Simulation summary

Within DFT (LDA), Ti3MoN4 [P-6m2, #187] (on the lattice of W3MoN4) is found to have a density of states within about 0.2 eV of the Fermi level of 0.717 states/eV per atom.

Within r2SCAN+U+rVV10, Na4MnCl6F [I-4m2, #119] is found to have a field gradient Vzz (Na) of 1.35 ×10²¹ V/m², a field gradient's asymmetry (Na) of 0.55, a quadrupole coupling size (Na) of 3.38 MHz, a highest NQR line (Na) of 1.78 MHz, a field gradient Vzz (Mn) of 6.07 ×10²¹ V/m² and a field gradient's asymmetry (Mn) of 0.00.